First-principles data

According to r2SCAN meta-GGA, Ra2RuF8 in C2/m has a mean Ru spin magnetic moment including the spin polarization it induces of 2 μB.
According to r2SCAN meta-GGA, TlCoCrSe3 in P21/m has a mean Co spin magnetic moment including the spin polarization it induces of 2.61 μB and a mean Cr spin magnetic moment including the spin polarization it induces of 2.91 μB.
At the r2SCAN meta-GGA level, Y4MnS7 in Cm shows a mean Mn spin magnetic moment including the spin polarization it induces of 5 μB.
According to r2SCAN meta-GGA, SrPdCr2O8 in P-3 has a mean Pd spin magnetic moment including the spin polarization it induces of 2 μB.
According to r2SCAN meta-GGA, Bi2RuO5 in P2_1/c has a mean Ru spin magnetic moment including the spin polarization it induces of 1.84 μB.
At the r2SCAN meta-GGA level, Cs3NaTc2O8 in C2/m shows a mean Tc spin magnetic moment including the spin polarization it induces of 1 μB.
According to r²SCAN+U, Ba3MgW2O9 in C2 has a mean W spin magnetic moment including the spin polarization it induces of 1 μB.
At the r²SCAN+U level, Li4Ni3Mn(PO4)4 in Pm shows a mean Mn spin magnetic moment including the spin polarization it induces of 5 μB.
At the r2SCAN meta-GGA level, Fe2Al3Si in Fd-3m (remark: The state that began with all its spins parallel has lost its moments, and lies 39 meV per spin above this order in r2SCAN, which is far less than parallel spins do in the model. So its spins don't follow the model, and none of these values can be relied on) shows a mean Fe spin magnetic moment including the spin polarization it induces of 0.98 μB.
According to r2SCAN meta-GGA, Ba4PdTaO8 in Cmmm has a mean Pd spin magnetic moment including the spin polarization it induces of 0.85 μB.
According to r²SCAN+U, Na3LiMn2O6 in C2/m has a mean Mn spin magnetic moment including the spin polarization it induces of 3 μB.
According to r2SCAN meta-GGA, Nb6VSn in Pm-3 has a mean V spin magnetic moment including the spin polarization it induces of 0.68 μB.
According to r²SCAN+U, RbMnW2O8 in C2/m has a mean Mn spin magnetic moment including the spin polarization it induces of 4 μB.
According to r²SCAN+U, SrCu(CO3)2 in P-1 has a mean Cu spin magnetic moment including the spin polarization it induces of 1 μB.
At the r2SCAN meta-GGA level, Mn2FeAlO6 in P1 shows a mean Fe spin magnetic moment including the spin polarization it induces of 4.75 μB.
According to r²SCAN+U, EuHg3 in P6_3/mmc has a mean Eu spin magnetic moment including the spin polarization it induces of 7.34 μB.
According to r2SCAN meta-GGA, Mn2FeGaO6 in P1 has a mean Fe spin magnetic moment including the spin polarization it induces of 4.76 μB.
At the r2SCAN meta-GGA level, CaMn2Sb2 in P-3m1 shows a mean Mn spin magnetic moment including the spin polarization it induces of 4.71 μB.
According to r²SCAN+U, EuSnI4 in P2/m has a mean Eu spin magnetic moment including the spin polarization it induces of 6.96 μB.
At the r²SCAN+U level, Ca2TaVO6 in P2_1/c shows a mean V spin magnetic moment including the spin polarization it induces of 2 μB.
According to r²SCAN+U, Cu3Fe2(SeO3)6 in P2_1/c has a mean Fe spin magnetic moment including the spin polarization it induces of 5 μB.
At the r2SCAN meta-GGA level, BiTiRuO6 in P312 shows a mean Ru spin magnetic moment including the spin polarization it induces of 2.89 μB.
At the r²SCAN+U level, Li4CoGeO6 in C2 shows a mean Co spin magnetic moment including the spin polarization it induces of 1 μB.
According to r²SCAN+U, Mg7FeSi4O16 in P-1 has a mean Fe spin magnetic moment including the spin polarization it induces of 4 μB.
According to r²SCAN+U, Sc2CrVO6 in R3 has a mean Cr spin magnetic moment including the spin polarization it induces of 3 μB and a mean V spin magnetic moment including the spin polarization it induces of 2 μB.
According to r2SCAN meta-GGA, V8Mn in I4/mmm has a mean Mn spin magnetic moment including the spin polarization it induces of 1.29 μB.
According to r²SCAN+U, Cs3MnO4 in Imm2 has a mean Mn spin magnetic moment including the spin polarization it induces of 2 μB.
According to r²SCAN+U, CrTiO4 in P2/c has a mean Cr spin magnetic moment including the spin polarization it induces of 2 μB.
According to r2SCAN meta-GGA, NiSbS in Pmn2_1 has a mean Ni spin magnetic moment including the spin polarization it induces of 0.47 μB.
At the r2SCAN meta-GGA level, Y3MnInS7 in P6_3 shows a mean Mn spin magnetic moment including the spin polarization it induces of 4.93 μB.
At the r²SCAN+U+rVV10 level, BaMnCl4 in I4_1/amd shows a mean Mn spin magnetic moment including the spin polarization it induces of 5 μB.
According to r²SCAN+U, ZnFeF5·2H2O in Imma has a mean Fe spin magnetic moment including the spin polarization it induces of 5 μB.